First-principles data

formula	symmetry	method	remark	result
calcium nickel fluoride CaNiF₄	C2/c, No. 15	r2SCAN+U	-	net moment per formula unit 0.00 μB
U4PdPt3Au16	P-43m	PBEsol	another spin order may be lower	magnetic moment 8.69 μB per formula unit
MnN	P-62m	PBEsol	another spin order may be lower	total magnetization 2.06 μB per formula unit
yttrium thorium phosphide Y₃Th₂P₄	R3̄m, No. 166	r2SCAN+rVV10	-	net moment per formula unit 0.93 μB
Hg₂Cd₃SeS₄	I4̄m2, No. 119	r²SCAN	-	net magnetic moment 0.00 μB/formula unit
calcium copper antimonide CaCuSb₂	P4/nmm, No. 129	r2SCAN+rVV10	-	total spin moment 0.00 μB/formula unit
silver selenide Ag₂Se	Fm3̄m, No. 225	r²SCAN	-	magnetic moment 0.00 μB/formula unit
strontium magnesium nitride SrMg₂N₂	P3̄m1, No. 164	HSE06	-	net magnetic moment 0.00 μB/formula unit